Computed values

Within r2SCAN meta-GGA, rhombohedral Cu5Ge2 (R-3m, #166) is found to have a unit cell volume (hexagonal axes, 21 atoms) of 283.3 Å³.